Computed values

crystal & space group & functional & result \\
\hline
Na2CdPb & P63/mmc & r²SCAN & unit cell volume (Z = 2) 228.9 Å³ \\
CaZn2N2 & P-3m1 & rev-vdW-DF2 & cell volume 61.55 Å³; number of formula units Z 1; volume per atom 12.31 Å³ \\
monoclinic Pb4SSe2Te & #12 & PET-OMAD-S (machine-learned potential) & unit cell volume 462.6 Å³; number of formula units Z 2; volume per atom 28.91 Å³ \\
orthorhombic RhOsLa2Si4 & #38 & PET-OMAD-S (machine-learned potential) & cell volume V (16 atoms) 295.7 Å³; volume per atom 18.48 Å³ \\
TiRu2Al5 & Pmmm & MACE-MPA-0 (machine-learned potential) & volume of the unit cell 116.4 Å³; number of atoms in the cell 8 \\
rhombohedral Sn2CaI6 & #166 & r2SCAN+rVV10 & cell volume V (hexagonal axes) 1096 Å³; number of formula units Z 3 \\
GdO(OH) & P21/m & r²SCAN & unit-cell volume 92.88 Å³; number of formula units Z 2 \\
orthorhombic CrTi3B4 & #47 & r²SCAN & volume of the unit cell (Z = 1) 80.24 Å³ \\
cubic NiS (nickel sulphide) & #198 & r²SCAN & cell volume 975.4 Å³; number of formula units Z 32 \\
cubic InSrBaSbO6 & #216 & r²SCAN & volume of the unit cell (40 atoms) 556.4 Å³ \\
orthorhombic Nb2TaPbO6 & #38 & LDA & cell volume V 248.5 Å³; number of formula units Z 2; volume per atom 12.43 Å³ \\
trigonal PbSr2Se3 & #164 & MS0 & volume of the conventional unit cell (6 atoms) 184.3 Å³; volume per atom 30.72 Å³ \\
tetragonal BaKSeCl & #123 & rMS-RPBEl & volume of the unit cell 146.8 Å³; number of formula units Z 1 \\
hexagonal gadolinium(III) oxide & - & GGA-PBEsol & unit-cell volume (Z = 1) 69.41 Å³; volume per atom 13.88 Å³ \\
Ti6Co2Rh & Immm & r²SCAN & cell volume (Z = 4) 542.9 Å³ \\
cubic GaFe & #221 & PET-OMat-S (machine-learned potential) & unit cell volume 24.23 Å³; number of formula units Z 1 \\